Calculated properties

| Crystal | Space group | experiment | Functional | Result |
|---|---|---|---|---|
| RbCrH4 | P4/mmm | - | r2SCAN | largest atomic moment 2.19 μB; magnetisation 0.00 T; lead of parallel spins over the best other order -111 meV per magnetic atom |
| NaMnOF | P3m1 | - | r²SCAN+U | density 3.56 g/cm³; energy above competing phases 117 meV/atom |
| LiGd2SbO6 | P21/c | - | PBE | density 7.15 g/cm³; energy above competing phases 27 meV/atom; cohesive energy 5.62 eV/atom |
| LaPd2Si2 | I4/mmm | - | r2SCAN | volume 18.4 Å³ per atom |
| Mg₃Ga₄Se₄S₅ | P3̄m1, #164 | - | r²SCAN+rVV10 | formation energy -1.12 eV per atom |
| Se₂Br | Cm, #8 | - | r²SCAN+D4 | magnetic moment 0.00 μB per atom |
| Cs₃InH₆ | C2/m, #12 | - | AFQMC on cohesion (with the RPA's size correction) | cohesive energy by AFQMC 2.04 eV per atom; share of the cohesive energy that comes from correlation 34 % |
| cubic Cu₃N | - | optical gap 1.92 eV (anti-ReO3, UV-vis absorption) | r²SCANh | theoretical band gap 0.77 eV |
| RbGd2F7 | R-3m | - | PBE | volume 17.3 Å³ per atom |
| AuPd₂In | P3̄m1, #164 | - | PBEsol | volume 16.7 Å³ per atom |
| NbMo₂O₆ | Pc, #7 | - | r²SCAN+U | formation energy -2.40 eV per atom |
| YNiSi₂ | Cmcm, #63 | - | PBE | density 5.17 g/cm³; energy above competing phases -24 meV/atom; cohesive energy 5.36 eV/atom; states at Fermi level 0.38 per eV per atom |